Q: What does r²SCAN give for BaTiS3 (space group P4mm)?
A: The unit cell volume is 113.1 Å³ and the number of formula units Z is 1.

Task: estimate the r²SCAN result for Ni1 Pd1 Ti1 Zn1 (space group I-4m2, #119).
Answer: unit cell volume 107.4 Å³ and number of atoms in the cell 8